Computed values

- Ta$_{6}$VRu$_{5}$ (Cmmm): r2SCAN states at the Fermi level per eV per atom of its element (Ta 5d) 0.61, states at the Fermi level per eV per atom of its element (V 3d) 0.27, states at the Fermi level per eV per atom of its element (Ru 4d) 0.69
- HfTi4Mn5 (P4/mmm): r2SCAN states at the Fermi level per eV per atom of its element (Hf 5d) 0.75, states at the Fermi level per eV per atom of its element (Ti 3d) 0.75, states at the Fermi level per eV per atom of its element (Mn 3d) 0.82
- Pd$_{2}$Cu$_{5}$Au$_{5}$ (C2/m): r2SCAN states at the Fermi level per eV per atom of its element (Pd 4d) 0.25, states at the Fermi level per eV per atom of its element (Cu 3d) 0.094, states at the Fermi level per eV per atom of its element (Au 5d) 0.076
- LaAuGaAl2 (Imm2): r2SCAN states at the Fermi level per eV per atom of its element (La 5d) 0.40, states at the Fermi level per eV per atom of its element (La 4f) 0.064, states at the Fermi level per eV per atom of its element (Au 5d) 0.048, states at the Fermi level per eV per atom of its element (Ga 4s) 0.033, states at the Fermi level per eV per atom of its element (Ga 4p) 0.17, states at the Fermi level per eV per atom of its element (Al 3p) 0.18
- CrMnFe$_{2}$ (Immm): r2SCAN states at the Fermi level per eV per atom of its element (Cr 3d) 0.35, states at the Fermi level per eV per atom of its element (Mn 3d) 0.22, states at the Fermi level per eV per atom of its element (Fe 3d) 0.35
- Ta11Nb (Cmmm): r2SCAN states at the Fermi level per eV per atom of its element (Ta 5d) 1.06, states at the Fermi level per eV per atom of its element (Nb 4d) 1.00
- Rh$_{2}$MnAl (P4/mmm): r2SCAN states at the Fermi level per eV per atom of its element (Rh 4d) 0.57, states at the Fermi level per eV per atom of its element (Mn 3d) 0.26, states at the Fermi level per eV per atom of its element (Al 3p) 0.15
- ScMo (Imma): r2SCAN states at the Fermi level per eV per atom of its element (Sc 3d) 0.77, states at the Fermi level per eV per atom of its element (Mo 4d) 0.87
- Y$_{2}$Mg$_{2}$Co (C2/c): r2SCAN states at the Fermi level per eV per atom of its element (Y 4d) 0.95, states at the Fermi level per eV per atom of its element (Co 3d) 0.41
- Ag$_{2}$InS$_{3}$ (Fdd2): r2SCAN states at the Fermi level per eV per atom of its element (Ag 4d) 0.41, states at the Fermi level per eV per atom of its element (In 5s) 0.009, states at the Fermi level per eV per atom of its element (In 5p) 0.035, states at the Fermi level per eV per atom of its element (S 3p) 0.64
- LaIr3Si2 (P6/mmm): r2SCAN states at the Fermi level per eV per atom of its element (La 5d) 0.21, states at the Fermi level per eV per atom of its element (La 4f) 0.055, states at the Fermi level per eV per atom of its element (Ir 5d) 0.28, states at the Fermi level per eV per atom of its element (Si 3p) 0.19
- Ni$_{2}$PtSb (P4/mmm): r2SCAN states at the Fermi level per eV per atom of its element (Ni 3d) 0.56, states at the Fermi level per eV per atom of its element (Pt 5d) 0.32, states at the Fermi level per eV per atom of its element (Sb 5s) 0.044, states at the Fermi level per eV per atom of its element (Sb 5p) 0.34
- GdNi4P2 (P42/mnm): r2SCAN states at the Fermi level per eV per atom of its element (Gd 5d) 0.51, states at the Fermi level per eV per atom of its element (Gd 4f) 0.037, states at the Fermi level per eV per atom of its element (Ni 3d) 0.88, states at the Fermi level per eV per atom of its element (P 3p) 0.40
- BaRh2Si (Pmmn): r2SCAN states at the Fermi level per eV per atom of its element (Ba 5d) 0.26, states at the Fermi level per eV per atom of its element (Rh 4d) 0.29, states at the Fermi level per eV per atom of its element (Si 3p) 0.29
- SrPt$_{5}$Si$_{2}$ (Immm): r2SCAN states at the Fermi level per eV per atom of its element (Sr 4d) 0.39, states at the Fermi level per eV per atom of its element (Pt 5d) 0.21, states at the Fermi level per eV per atom of its element (Si 3p) 0.31
- Mn$_{2}$Pd$_{8}$Te (C2/m): r2SCAN states at the Fermi level per eV per atom of its element (Mn 3d) 0.15, states at the Fermi level per eV per atom of its element (Pd 4d) 0.33, states at the Fermi level per eV per atom of its element (Te 5s) 0.095, states at the Fermi level per eV per atom of its element (Te 5p) 0.60
- Sr$_{2}$Ag$_{2}$Sn (C2/c): r2SCAN states at the Fermi level per eV per atom of its element (Sr 4d) 0.20, states at the Fermi level per eV per atom of its element (Ag 4d) 0.014, states at the Fermi level per eV per atom of its element (Sn 5s) 0.013, states at the Fermi level per eV per atom of its element (Sn 5p) 0.12
- Ti$_{3}$TaRu$_{2}$ (P4/mmm): r2SCAN states at the Fermi level per eV per atom of its element (Ti 3d) 0.71, states at the Fermi level per eV per atom of its element (Ta 5d) 0.79, states at the Fermi level per eV per atom of its element (Ru 4d) 0.17
- PuFe$_{2}$Si$_{2}$ (C2/m): r2SCAN states at the Fermi level per eV per atom of its element (Pu 6d) 0.38, states at the Fermi level per eV per atom of its element (Pu 5f) 1.65, states at the Fermi level per eV per atom of its element (Fe 3d) 0.77, states at the Fermi level per eV per atom of its element (Si 3p) 0.14